Compound	Space group	Method	Result
Si7P6S2	Immm	r2SCAN	unit cell volume 1460 Å³; number of atoms in the cell 60; volume per atom 24.33 Å³
Mn2Ir5ZnB2	P4/mbm	r2SCAN	unit cell volume 253.4 Å³; number of atoms in the cell 20